cubic CsRbPtCl6 [No. 216] by GGA-PBE -> unit cell volume (36 atoms) 1114 Å³